Simulation summary

monoclinic PdZr2Se6 (C2/m, No. 12) was studied in HSE06, where its calculated E_gap equals 0.0 eV. Within HSE06, tetragonal Rb2MoOCl5 (I4mm, No. 107) (under biaxial strain of +2% in the (110) plane, other dimensions fixed) is found to have a calculated E_gap of 2.7 eV. cubic Y6Al2C (Fm-3m, No. 225) (lattice parameters set to Y6Al2O values) was studied in HSEsol, where its calculated E_gap equals 0.0 eV. trigonal SrBa3Au4 (P3m1, No. 156) (lattice parameters set to SrCa3Au4 values) was studied in r2SCAN, where its calculated E_gap equals 0.0 eV. Within HSE06, monoclinic CsSc2Cl7 (P2_1/m, No. 11) is found to have a calculated E_gap of 4.7 eV. Within AM05, orthorhombic CrWN2 (Pmm2, No. 25) (+0.8% (001) biaxial strain) is found to have a calculated E_gap of 0.0 eV. tetragonal BaRh2SnP (I4mm, No. 107) was studied in r2SCAN, where its calculated E_gap equals 0.0 eV. trigonal W2CrSe4Te2 (P3m1, No. 156) (-0.75% (0001) biaxial strain) was studied in GW (G₀W₀@PBE), where its calculated E_gap equals 0.8 eV. rhombohedral LaZnPO (R-3m, No. 166) was studied in HSE06, where its calculated E_gap equals 1.9 eV. In the lab, LaZnPO (P4/nmm) shows a band gap of 1.5 eV (approximate). tetragonal Ca4AsS2Cl (I4/mmm, No. 139) was studied in r²SCAN+D3(BJ), where its calculated E_gap equals 1.7 eV. Within HSE06, triclinic CsMg6Al5Te14 (P1, No. 1) is found to have a calculated E_gap of 3.1 eV. rhombohedral K4ZnP2 (R-3m, No. 166) was studied in r²SCAN+rVV10, where its calculated E_gap equals 1.3 eV.